Calculated properties

Q: What does DFT-r2SCAN give for Ba8InAl2 (Immm)?
A: The absolute value of the nuclear quadrupole coupling constant of aluminum is 3.28 MHz and the highest nuclear quadrupole resonance frequency of aluminum is 0.906 MHz.

Task: estimate the DFT-r2SCAN result for Rb$_2$AlHF$_4$ (P4/mmm, No. 123).
Answer: absolute value of the nuclear quadrupole coupling constant of aluminum 5.77 MHz, highest nuclear quadrupole resonance frequency of aluminum 1.73 MHz, V$_{zz}$ at the H nucleus 1.10 ×10²¹ V/m², EFG asymmetry parameter η at the H site 0.00, absolute value of the nuclear quadrupole coupling constant of hydrogen 0.076 MHz and highest nuclear quadrupole resonance frequency of hydrogen 0.057 MHz

Q: What does DFT-r2SCAN give for LiAlSeS (Cc, No. 9)?
A: The absolute value of the nuclear quadrupole coupling constant of sulfur is 11.1 MHz and the highest nuclear quadrupole resonance frequency of sulfur is 6.33 MHz.

Q: What does DFT-r2SCAN give for SrGa$_2$S$_4$ (Cccm, No. 66)?
A: The absolute value of the nuclear quadrupole coupling constant of gallium is 13.8 MHz and the highest nuclear quadrupole resonance frequency of gallium is 7.07 MHz.

Task: estimate the r2SCAN+rVV10 result for La8P3Te3S (R-3m).
Answer: absolute value of the nuclear quadrupole coupling constant of sulfur 0.199 MHz and highest nuclear quadrupole resonance frequency of sulfur 0.100 MHz

Q: What does r2SCAN+rVV10 give for ThK2I6 (P-31m)?
A: The absolute value of the nuclear quadrupole coupling constant of thorium is 67.3 MHz, the highest nuclear quadrupole resonance frequency of thorium is 20.2 MHz, the V$_{zz}$ at the I nucleus is 10.8 ×10²¹ V/m², the EFG asymmetry parameter η at the I site is 0.10, the absolute value of the nuclear quadrupole coupling constant of iodine is 180 MHz and the highest nuclear quadrupole resonance frequency of iodine is 53.9 MHz.

Task: estimate the DFT-r2SCAN result for BaZn$_3$(CO$_3$)$_4$ (R32, No. 155).
Answer: absolute value of the nuclear quadrupole coupling constant of zinc 3.97 MHz and highest nuclear quadrupole resonance frequency of zinc 1.18 MHz

Q: What does DFT-r2SCAN give for MgZn$_3$S$_4$ (I-42m, No. 121)?
A: The absolute value of the nuclear quadrupole coupling constant of sulfur is 6.99 MHz and the highest nuclear quadrupole resonance frequency of sulfur is 3.50 MHz.

Task: estimate the r2SCAN+rVV10 result for Cs$_2$TcBrCl$_5$ (I4mm, No. 107).
Answer: absolute value of the nuclear quadrupole coupling constant of technetium 3.04 MHz, highest nuclear quadrupole resonance frequency of technetium 0.507 MHz, V$_{zz}$ at the Br nucleus 32.2 ×10²¹ V/m², EFG asymmetry parameter η at the Br site 0.00, absolute value of the nuclear quadrupole coupling constant of bromine 241 MHz and highest nuclear quadrupole resonance frequency of bromine 120 MHz

Task: estimate the DFT-r2SCAN result for Ag$_3$Zn$_2$In (Pmmn, No. 59).
Answer: absolute value of the nuclear quadrupole coupling constant of indium 60.9 MHz and highest nuclear quadrupole resonance frequency of indium 10.0 MHz

Task: estimate the DFT-r2SCAN result for Ba$_3$ZrRu$_2$O$_9$ (P6$_3$/mmc, No. 194).
Answer: absolute value of the nuclear quadrupole coupling constant of ruthenium 118 MHz and highest nuclear quadrupole resonance frequency of ruthenium 35.4 MHz

Q: What does r2SCAN+rVV10 give for Nb$_3$SIBr$_3$Cl$_3$ (P3m1, No. 156)?
A: The absolute value of the nuclear quadrupole coupling constant of chlorine is 11.2 MHz and the highest nuclear quadrupole resonance frequency of chlorine is 5.64 MHz.

Task: estimate the DFT-r2SCAN result for CuAlZrS$_4$ (Imma, No. 74).
Answer: absolute value of the nuclear quadrupole coupling constant of aluminum 4.74 MHz, highest nuclear quadrupole resonance frequency of aluminum 1.39 MHz, V$_{zz}$ at the Zr nucleus 2.56 ×10²¹ V/m², EFG asymmetry parameter η at the Zr site 0.31, absolute value of the nuclear quadrupole coupling constant of zirconium 10.9 MHz and highest nuclear quadrupole resonance frequency of zirconium 3.21 MHz

Q: What does DFT-r2SCAN give for CrB$_3$ (R-3m, No. 166)?
A: The absolute value of the nuclear quadrupole coupling constant of boron is 0.924 MHz and the highest nuclear quadrupole resonance frequency of boron is 0.464 MHz.

Task: estimate the r2SCAN+rVV10 result for Sr$_2$MnHfSe$_5$ (Cmc2$_1$, No. 36).
Answer: absolute value of the nuclear quadrupole coupling constant of hafnium 1278 MHz and highest nuclear quadrupole resonance frequency of hafnium 272 MHz

Q: What does DFT-r2SCAN give for BiRuSe (P2$_1$/c, No. 14)?
A: The absolute value of the nuclear quadrupole coupling constant of ruthenium is 62.2 MHz, the highest nuclear quadrupole resonance frequency of ruthenium is 18.5 MHz, the V$_{zz}$ at the Se nucleus is 6.30 ×10²¹ V/m² and the EFG asymmetry parameter η at the Se site is 0.75.

Task: estimate the r2SCAN+rVV10 result for CsKMg$_2$P$_2$ (P4mm, No. 99).
Answer: absolute value of the nuclear quadrupole coupling constant of potassium 2.57 MHz, highest nuclear quadrupole resonance frequency of potassium 1.28 MHz, V$_{zz}$ at the Mg nucleus 0.76 ×10²¹ V/m², EFG asymmetry parameter η at the Mg site 0.43, absolute value of the nuclear quadrupole coupling constant of magnesium 3.64 MHz and highest nuclear quadrupole resonance frequency of magnesium 1.06 MHz

Task: estimate the DFT-r2SCAN result for IrPd$_2$Al$_2$ (Cmmm, No. 65).
Answer: absolute value of the nuclear quadrupole coupling constant of aluminum 0.278 MHz and highest nuclear quadrupole resonance frequency of aluminum 0.080 MHz

Q: What does DFT-r2SCAN give for Bi$_2$PdZrO$_6$ (C2, No. 5)?
A: The absolute value of the nuclear quadrupole coupling constant of zirconium is 30.0 MHz and the highest nuclear quadrupole resonance frequency of zirconium is 8.09 MHz.

Task: estimate the r2SCAN+rVV10 result for FrAtCl$_2$ (R-3m, No. 166).
Answer: absolute value of the nuclear quadrupole coupling constant of chlorine 39.4 MHz and highest nuclear quadrupole resonance frequency of chlorine 19.7 MHz

Q: What does DFT-r2SCAN give for K$_2$RuTe$_3$O$_{12}$ (R-3m, No. 166)?
A: The absolute value of the nuclear quadrupole coupling constant of ruthenium is 168 MHz, the highest nuclear quadrupole resonance frequency of ruthenium is 50.5 MHz, the V$_{zz}$ at the Te nucleus is -17.1 ×10²¹ V/m² and the EFG asymmetry parameter η at the Te site is 0.16.

Q: What does r2SCAN+rVV10 give for KSr2LaTe4 (P2/m)?
A: The absolute value of the nuclear quadrupole coupling constant of lanthanum is 27.2 MHz and the highest nuclear quadrupole resonance frequency of lanthanum is 5.82 MHz.

Task: estimate the DFT-r2SCAN result for Zr$_2$VPd (P4/mmm, No. 123).
Answer: absolute value of the nuclear quadrupole coupling constant of vanadium 4.62 MHz, highest nuclear quadrupole resonance frequency of vanadium 0.989 MHz, V$_{zz}$ at the Pd nucleus -9.37 ×10²¹ V/m², EFG asymmetry parameter η at the Pd site 0.00, absolute value of the nuclear quadrupole coupling constant of palladium 150 MHz and highest nuclear quadrupole resonance frequency of palladium 44.9 MHz

Q: What does DFT-r2SCAN give for Sc$_2$ZrFeCu$_2$Al$_3$ (Amm2, No. 38)?
A: The absolute value of the nuclear quadrupole coupling constant of copper is 20.5 MHz and the highest nuclear quadrupole resonance frequency of copper is 11.6 MHz.